crystal; symmetry; case; functional; remark; result
wurtzite-stannite CdCu₂GeS₄; -; -; the study of doping limits (r2SCAN, against HSE06's band edges); -; "n-type Fermi-level pinning position below the conduction band edge 0.61 eV; p-type Fermi level limit above Ev 0.17 eV"
Pd₂MnAs; #225; -; r2SCAN + spin-orbit coupling; -; Mn orbital moment for magnetization along the a axis 0.008 μB
FeMnB₂(100); #11; outermost layer MnB, subsurface FeB; DFT-r2SCAN; -; E_surf 2.80 J/m2
MoLi₂KF₆; #5; -; DFT-HSE06; -; maximum magnitude of the atomic-sphere moment μ(Mo) 1.75 μB
germanium-phosphorus-selenium-sulfur glass (23 at.% Ge, 7 at.% P, 39 at.% Se and 31 at.% S); -; -; r2SCAN+rVV10; a learned potential made the glass; "average Born effective charge of Ge 2.42 e; average Born effective charge of P 1.65 e; average Born effective charge of S -1.23 e; average Born effective charge of Se -0.74 e"
Sn₃ZnAg₄Sr₂; #115; -; DFT-r2SCAN; -; "magnitude of CQ(Zn) 5.29 MHz; highest zero-field quadrupole resonance frequency of the Zn nuclei 1.59 MHz"
TcAgLi₂Cl₈; #12; -; DFT-r2SCAN; -; "electron occupation of the 4d subshell per silver atom 9.5; occupied Ag 4d band center relative to the valence band maximum -3.14 eV; electron occupation of the 4d subshell per technetium atom 5.1; occupied Tc 4d band center relative to the valence band maximum -3.29 eV; electron occupation of the 3p subshell per chlorine atom 5.5; occupied Cl 3p band center relative to the valence band maximum -2.48 eV"
Ni₆Pt₅PdRu₂Mn₂; #42; -; PET-OMat-S (machine-learned potential); -; K0 175 GPa
Mg₂Cd₃SeTe₄; #119; -; AM05; -; mean atomic volume 32.8 Å³/atom
Au₂PdLa₆C; #14; -; DFT-r2SCAN; -; "average Bader volume of La 27.0 Å3; average Bader volume of Pd 31.4 Å3; average Bader volume of Au 39.6 Å3; average Bader volume of C 18.9 Å3"
ZnV1.75Al0.25O4; I41/a; random alloy; r2SCAN+U; -; "alloy mixing energy E_mix 5.9 meV atom⁻¹; interaction parameter Ω 0.187 eV per shared site; ρ 5.10 g/cm³; volume expansion relative to Vegard's rule 0.1 %"
antimony-tellurium-sulfur glass (59 at.% Sb, 12 at.% Te and 29 at.% S); -; -; r2SCAN+rVV10; a learned potential made the glass; "mass density 5.233 g/cm³; Young's modulus (Y) 23.663 GPa; average coordination number 2.720; average bond length 2.728 Å; ΔEf -0.039 eV/atom"